Calculated properties

tetragonal Ti-Co-Al compound TiCo2Al5 (I4/mmm) | r2SCAN | unit-cell volume: 216.2 Å³ | number of atoms in the cell: 16